With N12, we obtain for NbMo₂Si₆ (space group C222) a volume of the conventional unit cell (Z = 2) of 246.6 Å³.